Crystal, Space group, Functional, Result
InN(10-10) (P63mc) covered by MgGeP2(100) (I-42d), -, r2SCAN+rVV10, work of separation 1.54 J/m²; shortest distance across 1.72 Å; interface dipole 0.73 eV
beta-germanium diselenide, "P21/c, no. 14", r2SCAN and r2SCAN+rVV10, highest polar longitudinal frequency 335 cm-1
rubidium beryllium chromium fluoride RbBe2CrF8, "R-3, no. 148", r2SCAN with spin–orbit coupling, "orbital moments (spins along c, Cr) -0.027 μB; orbital moments (spins along a, Cr) -0.027 μB"
SnSeO5, C2/c, LAK, median energy of the optical transitions 9.698 eV